DFT results

Formula  Symmetry  System  Theory  Result
PbH3BrClF  Pnma  at 1 GPa  r2SCAN+D3(BJ)  mean electron mass 1.29 m_e
C₉H₁₂N₆O₅  P1̄  -  r2SCAN+rVV10  mean Bader basin volume (C) 6.5 Å³; mean Bader basin volume (H) 4.3 Å³; mean Bader basin volume (O) 16.8 Å³; mean Bader basin volume (N) 13.0 Å³
Al₃Ir₂NiY₃  P6̄2m  -  DFT (r2SCAN)  energy of formation -0.84 eV/atom
PaRu₃  Pm3̄m  -  DFT (r2SCAN)  reflectance (450 nm) 47 %; reflectance (550 nm) 67 %; reflectance (633 nm) 69 %; reflectance (650 nm) 69 %
FrI₃Zn  Cmc2₁  -  DFT (r2SCAN)  energy of formation -1.29 eV/atom
Hg₂MgN₄W  I4̄2m  -  BLYP  theoretical smallest direct gap 1.268 eV
CaGaPt₂Sn  P4/nmm  -  DFT (r2SCAN)  quadrupole coupling size (Ga) 7.99 MHz; highest NQR line (Ga) 3.99 MHz; field gradient Vzz (Sn) -7.17 ×10²¹ V/m²; field gradient's asymmetry (Sn) 0.00
GdRbSe₂  R3̄m  at 300 K  r2SCAN+rVV10  median free path (heat carriers) 18 nm; median speed (heat carriers) 1.7 km/s; median lifetime (heat carriers) 10 ps